Calculated properties

FeNbO$_{4}$ (P$\bar{4}$2$_{1}$m) by r2SCAN+U -> unit-cell volume (Z = 2) 133.6 Å³
CrKSe$_{2}$ (R$\bar{3}$m) by WC -> volume of the unit cell (hexagonal axes) 272.8 Å³, number of atoms in the cell 12
SrRuTeO6 (P312) by r2SCAN+rVV10 -> unit-cell volume 125.8 Å³, number of atoms in the cell 9
IrV$_{7}$ (I4/mmm) by SG4 -> conventional cell volume 208.1 Å³, number of formula units Z 2, volume per atom 13.01 Å³
Al$_{2}$CoCu (P$\bar{6}$m2) by PET-OMat-S (machine-learned potential) -> volume of the unit cell 51.97 Å³, number of formula units Z 1
BiGa$_{2}$Y$_{5}$ (I4/mcm) by r2SCAN -> unit cell volume (32 atoms) 867.8 Å³
Ca$_{2}$LaSe$_{3}$ (Immm) by rVV10 -> volume of the unit cell (Z = 2) 327.9 Å³
Al5InN6 (C2/m) by PBEsol -> cell volume (Z = 2) 218.3 Å³
LaN$_{2}$Si (Cmce) by r2SCAN -> cell volume 437.4 Å³, number of formula units Z 8, volume per atom 13.67 Å³
GaN (P$\bar{6}$m2) by PBEsol -> unit cell volume (Z = 1) 19.92 Å³
Ir$_{2}$NiSiTi$_{3}$Zn$_{2}$ (Amm2) by SevenNet-l3i5 (machine-learned potential) -> unit cell volume (Z = 2) 258.6 Å³
Sc3Hf4TaN8 (R-3m) by r2SCAN -> unit cell volume (hexagonal axes) 543.4 Å³, number of formula units Z 3
NTa (P6$_{3}$/mmc) by PBEsol -> volume of the conventional unit cell 42.37 Å³, number of atoms in the cell 4
GdNi$_{2}$Si (Cmcm) by r2SCAN -> unit cell volume (16 atoms) 253.8 Å³
AgNb$_{2}$TaW$_{4}$ (C2/m) by r2SCAN -> unit cell volume 267.6 Å³, number of atoms in the cell 16, volume per atom 16.72 Å³
AgHg (Pm$\bar{3}$m) by MS2 -> unit cell volume 37.51 Å³, number of formula units Z 1